Simulation summary

[r2SCAN+rVV10, with polar phonons by Feynman's polaron] Zn2GeSe4 (I-4): mass of the electrons' large polaron = 0.175 mₑ
[r2SCAN, with polar phonons by Feynman's polaron] LiCaN (lithium calcium nitride) (P4_2/mmc): mass of the electrons' large polaron = 0.362 mₑ
[r2SCAN, with polar phonons by Feynman's polaron] La2O2(SO4) (C2/c): mass of the electrons' large polaron = 5.302 mₑ
[PBEsol, with polar phonons by Feynman's polaron] Na2CaPbO4 (P2/m): mass of the electrons' large polaron = 0.401 mₑ
[r2SCAN+rVV10, with polar phonons by Feynman's polaron] HgAl2Se4 (Fd-3m): mass of the electrons' large polaron = 0.076 mₑ
[r2SCAN, with polar phonons by Feynman's polaron] Sr2ZnP2 (strontium zinc phosphide) (Ibam): mass of the electrons' large polaron = 0.795 mₑ
[r2SCAN+rVV10, with polar phonons by Feynman's polaron] NaSrP (P-62m): mass of the electrons' large polaron = 0.376 mₑ
[r2SCAN+rVV10, with polar phonons by Feynman's polaron] HgGa2Se4 (mercury gallium selenide) (I-42m): mass of the electrons' large polaron = 0.140 mₑ
[r2SCAN+D4, with polar phonons by Feynman's polaron] LuHS (P-6m2): mass of the electrons' large polaron = 0.318 mₑ, mass of the holes' large polaron = 0.243 mₑ